Q: What does DFT-HSE06 give for an interstitial O atom adjacent to a Ge dopant on a Si site in beta-Si3N4?
A: The metastable (0/-) acceptor level above the valence band is 2.54 eV and the metastable (0/-) acceptor level below the conduction band is 3.24 eV.

Task: estimate the r2SCAN+rVV10 result for W3MoSe4S4 (#156).
Answer: electron occupation of the 3p subshell per sulfur atom 4.3 and normalized first moment of the occupied S 3p projected density of states about the VBM -4.33 eV

Q: What does DFT-r2SCAN give for La2ZrFe9 intermetallic (#166)?
A: The mean Bader charge on lanthanum atoms is 0.92 e, the mean Bader charge on zirconium atoms is 1.55 e and the mean Bader charge on iron atoms is -0.38 e.

Q: What does DFT-r2SCAN give for a random alloy of Fe0.5Co0.5Si (P213)?
A: The mean magnitude of m_s(Co) inside atomic spheres is 0.45 Bohr magnetons and the mean magnitude of m_s(Fe) inside atomic spheres is 0.76 Bohr magnetons.

Q: What does r2SCAN with HSE06 band edges give for a vacant Nb site in Li4TaNb3O12 (lithium tantalum niobium oxide) (#146) (Wyckoff position 3a (0, 0, 0.86)) (remark: further charges may be stable)?
A: The (3+/2+) triple donor level below the conduction band is 4.85 eV, the (2+/0) transition level above the valence band is 1.50 eV and the (2+/0) transition level below the conduction band is 3.53 eV.

Task: estimate the DFT-r2SCAN result for Sr5Ga2 intermetallic (#15).
Answer: bulk modulus B_0 19 GPa

Task: estimate the r2SCAN with HSE06 band edges result for an interstitial H atom in ZnCN2 (#122) (at the defect's most favorable μ limit).
Answer: ΔE_f(q = +1) with the Fermi energy at the VBM -0.72 eV, ΔE_f(q = 0) with the Fermi energy at the VBM 2.36 eV and ΔE_f(q = -1) with the Fermi energy at the VBM 4.54 eV

Q: What does DFT-r2SCAN give for LaPtCuGa2 intermetallic (#129)?
A: The closest Cu–Ga contact distance is 2.46 Å, the closest Pt–Ga contact distance is 2.55 Å and the closest La–Cu contact distance is 3.22 Å.